Crystal	Space group	System	Theory	Remark	Result
Pd2Te	I4/mmm	(001) surface, 8.2 Å film	DFT-PBEsol	-	electronic DOS in a window of about ±0.2 eV centered on the Fermi energy 0.548 states/eV per atom
LaSn	Cmcm	applied [100]–[010] shear of +3%	DFT-PBEsol	-	electronic DOS in a window of about ±0.2 eV centered on the Fermi energy 0.836 states/eV per atom; mean carrier speed at the Fermi energy 3.222 10⁵ m/s; ΔE vs. the undeformed cell 2.270 meV atom⁻¹; shear stress τ 0.782 GPa
Au2AgZn	P4/mmm	6 GPa	r²SCAN+rVV10	-	electronic DOS in a window of about ±0.2 eV centered on the Fermi energy 0.248 states/eV per atom; mean carrier speed at the Fermi energy 11.28 10⁵ m/s
Rh5Fe	P4/mmm	15 GPa	DFT-r2SCAN	not the ground state	electronic DOS in a window of about ±0.2 eV centered on the Fermi energy 1.111 states/eV per atom; spin polarization ratio near the Fermi energy 0.44 %; largest atomic spin magnetic moment 2.880 μ_B
CaMgZnAl	F-43m	-	OFR2	-	electronic DOS in a window of about ±0.2 eV centered on the Fermi energy 0.296 states/eV per atom; mean carrier speed at the Fermi energy 9.442 10⁵ m/s
SrPt3Cu2	P6/mmm	-	WC+SOC	doubtful	electronic DOS in a window of about ±0.2 eV centered on the Fermi energy 0.576 states/eV per atom
CaCrF6	R-3	-	DFT-PBEsol	-	electronic DOS in a window of about ±0.2 eV centered on the Fermi energy 0.942 states/eV per atom; spin polarization ratio near the Fermi energy 100 %; largest atomic spin magnetic moment 1.687 μ_B
Ru5Rh (010)	Cm	6.7 Å thick layer	DFT-HSE06	-	electronic DOS in a window of about ±0.2 eV centered on the Fermi energy 0.853 states/eV per atom
ZrCuAl	P-62m	-	DFT-r2SCAN	-	electronic DOS in a window of about ±0.2 eV centered on the Fermi energy 0.369 states/eV per atom; G_H 77.63 GPa; Young's modulus E in the Hill approximation 194.9 GPa; elastic modulus C11 220.5 GPa; elastic modulus C12 78.77 GPa; elastic modulus C13 100.7 GPa
Ru3Ir2Ni2	R-3m	ε_biax = -1% in the (10-10) plane	DFT-r2SCAN	-	electronic DOS in a window of about ±0.2 eV centered on the Fermi energy 1.186 states/eV per atom; ΔE vs. the undeformed cell 5.121 meV atom⁻¹; average in-plane stress (σ_xx + σ_yy)/2 (tensile > 0) -6.403 GPa
Cd3MgO4	Pmmm	-	DFT-PBEsol	-	electronic DOS in a window of about ±0.2 eV centered on the Fermi energy 0.083 states/eV per atom
Ba4Rh2AuZn (11-20)	P-6m2	11.3 Å thick layer	r²SCAN+rVV10	-	electronic DOS in a window of about ±0.2 eV centered on the Fermi energy 0.621 states/eV per atom
1T-TiTe2	-	applied [1-100]–[0001] shear of +4.5%	HSE06+D3(BJ)	-	electronic DOS in a window of about ±0.2 eV centered on the Fermi energy 0.318 states/eV per atom; mean carrier speed at the Fermi energy 5.419 10⁵ m/s; ΔE vs. the undeformed cell 5.101 meV atom⁻¹; shear stress τ 1.397 GPa
Ba2Zn	I4/mmm	-	TPSS	-	electronic DOS in a window of about ±0.2 eV centered on the Fermi energy 1.052 states/eV per atom; mean carrier speed at the Fermi energy 3.995 10⁵ m/s
TiPdAu6	C2/m	-	DFT-r2SCAN	-	electronic DOS in a window of about ±0.2 eV centered on the Fermi energy 0.555 states/eV per atom
AlCu3	Cmmm	on the lattice of NiCu3	rSCAN	-	electronic DOS in a window of about ±0.2 eV centered on the Fermi energy 0.262 states/eV per atom; mean carrier speed at the Fermi energy 9.266 10⁵ m/s
TiTaNb	I4mm	-	r²SCAN-L	-	electronic DOS in a window of about ±0.2 eV centered on the Fermi energy 1.883 states/eV per atom; mean carrier speed at the Fermi energy 3.084 10⁵ m/s
CoNiGe2Si2	R3m	2.5 GPa	WC	-	electronic DOS in a window of about ±0.2 eV centered on the Fermi energy 0.213 states/eV per atom
Ti4AlGeC2	P-6m2	-	DFT-r2SCAN	-	electronic DOS in a window of about ±0.2 eV centered on the Fermi energy 0.373 states/eV per atom; G_H 121.0 GPa; Young's modulus E in the Hill approximation 288.2 GPa; elastic modulus C11 317.0 GPa; elastic modulus C12 76.89 GPa; elastic modulus C13 76.55 GPa
LaFeSi2	Cmcm	-	DFT-r2SCAN	-	electronic DOS in a window of about ±0.2 eV centered on the Fermi energy 0.497 states/eV per atom
Mn4Co2SnSi	P-4m2	-	DFT-PBEsol	doubtful	electronic DOS in a window of about ±0.2 eV centered on the Fermi energy 0.786 states/eV per atom; spin polarization ratio near the Fermi energy 77.26 %; largest atomic spin magnetic moment 2.986 μ_B
Rb2MnH4	I4/mmm	-	PBEsol+SOC	not the ground state	electronic DOS in a window of about ±0.2 eV centered on the Fermi energy 0.482 states/eV per atom; largest atomic spin magnetic moment 3.802 μ_B; maximum absolute m_orb over all atomic sites 0.026 μ_B
Ta3Pt4	I4/mmm	(110) surface, 9.5 Å film	DFT-HSE06	-	electronic DOS in a window of about ±0.2 eV centered on the Fermi energy 0.408 states/eV per atom
BaNi2Si	Pmmn	-	r²SCAN+rVV10	-	electronic DOS in a window of about ±0.2 eV centered on the Fermi energy 0.440 states/eV per atom